Simulation summary

TiMoGe in R3m / MACE-MPA-0 (machine-learned potential) (remark: doubtful: it relaxed to a cell whose proportions differ from the given one's by over 8%) / lowest ω_opt(Γ) (< 0 if imaginary) -40.78 cm⁻¹